Calculated properties

compound  space group  theory  remark  result
LiHgC12  P6/mmm, no. 191  DFT (r2SCAN)  doubtful: it relaxed to a cell whose proportions differ from the given one's by over 8%  volume of the conventional unit cell (14 atoms) 168.1 Å³
ZnSnAsSb  R3m, no. 160  DFT (LDA)  -  volume of the conventional unit cell (hexagonal axes) 326.0 Å³; number of formula units Z 3
Ba2Mg2Au2Si3Ge  C2  DFT (r2SCAN)  -  volume of the conventional unit cell 445.4 Å³; number of formula units Z 2; volume per atom 22.27 Å³
TiSiC2  P-4m2, no. 115  DFT (LDA)  -  volume of the conventional unit cell (Z = 2) 90.73 Å³
Ba2SnPbTi4O12  Amm2  SevenNet-l3i5 (machine-learned potential)  -  volume of the conventional unit cell (40 atoms) 591.6 Å³
Ta2NbVC4  Pmmn, no. 59  DFT (r2SCAN)  -  volume of the conventional unit cell 170.4 Å³; number of atoms in the cell 16
A15 V3Si  -  MS1  -  volume of the conventional unit cell 102.9 Å³; number of formula units Z 2
Ti2VO4  P4_122, no. 91  r²SCAN+U  -  volume of the conventional unit cell (28 atoms) 317.0 Å³; volume per atom 11.32 Å³
PbThCl8  Cm  r²SCAN+rVV10  -  volume of the conventional unit cell 689.8 Å³; number of formula units Z 2; volume per atom 34.49 Å³
Ti2OsIr2Ge2  F-43m, no. 216  DFT (r2SCAN)  -  volume of the conventional unit cell (Z = 16) 1733 Å³; volume per atom 15.47 Å³
Zr3TaFe8  P3m1, no. 156  DFT (r2SCAN)  -  volume of the conventional unit cell 175.4 Å³; number of atoms in the cell 12
WGeSi2O8  Pm, no. 6  PET-OMAD-S (machine-learned potential)  -  volume of the conventional unit cell (12 atoms) 108.2 Å³; volume per atom 9.018 Å³
NaGdCu6O8  Pm-3, no. 200  DFT (r2SCAN)  -  volume of the conventional unit cell (16 atoms) 170.4 Å³
SeOF2  P1, no. 1  PET-OMat-S+D3(BJ) (machine-learned potential)  -  volume of the conventional unit cell (4 atoms) 70.72 Å³
Cs2CoAl4Si2  I4/mmm, no. 139  r²SCAN+rVV10  -  volume of the conventional unit cell 417.6 Å³; number of formula units Z 2; volume per atom 23.20 Å³
YScS3  Pnma, no. 62  DFT (r2SCAN)  -  volume of the conventional unit cell 426.0 Å³; number of formula units Z 4